Within r2SCAN, RbSnP [No. 160] is found to have a unit cell volume (hexagonal axes) of 285.1 Å³, a number of atoms in the cell of 9 and a volume per atom of 31.68 Å³.

Within PET-OMat-S (machine-learned potential), Hf2VGe2 [P4/mbm] is found to have a unit cell volume of 174.4 Å³, a number of atoms in the cell of 10 and a volume per atom of 17.44 Å³.

Within r2SCAN, PbSO [No. 18] is found to have a unit cell volume (Z = 4) of 257.5 Å³.

sodium orthosilicate (Na₄SiO₄) [No. 70] was studied in r2SCAN, where its unit cell volume equals 938.2 Å³ and its number of atoms in the cell equals 72.

Zn₃BeS₄ [No. 160] was studied in r2SCAN, where its unit cell volume (hexagonal axes) equals 439.0 Å³, its number of formula units Z equals 3 and its volume per atom equals 18.29 Å³.

Within r2SCAN, Cs2AuCdSb [P63/mmc] is found to have a unit cell volume (Z = 2) of 431.1 Å³.

Within r²SCAN+rVV10, Pd₆AgBi [No. 123] is found to have a unit cell volume of 128.4 Å³, a number of formula units Z of 1 and a volume per atom of 16.05 Å³.

Within r2SCAN, Dy₆TeO₁₂ [No. 14] is found to have a unit cell volume of 1031 Å³, a number of formula units Z of 4 and a volume per atom of 13.57 Å³.

Mo2F5 [C2/c] was studied in LDA, where its unit cell volume (28 atoms) equals 326.5 Å³ and its volume per atom equals 11.66 Å³.

Within PET-OMat-S (machine-learned potential), In₂GaB₂P₅ [No. 160] is found to have a unit cell volume (hexagonal axes) of 568.1 Å³ and a number of formula units Z of 3.

HfCoPdGa [F-43m] was studied in r2SCAN, where its unit cell volume (16 atoms) equals 242.7 Å³.

double perovskite Ba₂ScNbO₆ [No. 225] was studied in r2SCAN, where its unit cell volume equals 559.2 Å³, its number of atoms in the cell equals 40 and its volume per atom equals 13.98 Å³.

Within GFN1-xTB (tight binding), Ga₇P₄As₃ [No. 8] is found to have a unit cell volume (Z = 2) of 646.3 Å³.

LaBiAl2O6 [R32] was studied in r²SCAN+D3(BJ)-ATM, where its unit cell volume (hexagonal axes) equals 323.0 Å³ and its number of formula units Z equals 3.

GaBSi₄As₂ [No. 82] was studied in r2SCAN, where its unit cell volume (Z = 2) equals 299.7 Å³ and its volume per atom equals 18.73 Å³.

cerium fluorosulfide (CeSF) [No. 194] was studied in r2SCAN, where its unit cell volume equals 112.7 Å³ and its number of atoms in the cell equals 6.

Within r2SCAN, calcium orthovanadate (Ca₃V₂O₈) [No. 12] is found to have a unit cell volume of 334.9 Å³ and a number of formula units Z of 2.

Within PBEsol, NaLi3Sr2O4 [Cm] is found to have a unit cell volume of 255.5 Å³ and a number of formula units Z of 2.

antifluorite Be₂Si was studied in r2SCAN, where its unit cell volume (12 atoms) equals 147.5 Å³ and its volume per atom equals 12.29 Å³.

Within PET-MAD-S 1.6 (machine-learned potential), CdPbSeTe [No. 156] is found to have a unit cell volume (4 atoms) of 150.7 Å³.

Within r²SCAN+SOC, V5Si [Cmmm] is found to have a unit cell volume (Z = 2) of 156.2 Å³ and a volume per atom of 13.02 Å³.

PZT 75/25 (Pb₄Zr₃TiO₁₂) [No. 6] was studied in r2SCAN, where its unit cell volume equals 284.2 Å³ and its number of atoms in the cell equals 20.

YRe₂SiC [No. 63] was studied in r2SCAN, where its unit cell volume equals 310.9 Å³, its number of formula units Z equals 4 and its volume per atom equals 15.54 Å³.

Within WC, Co₄HfZrSi₃Ge [No. 38] is found to have a unit cell volume of 269.3 Å³ and a number of formula units Z of 2.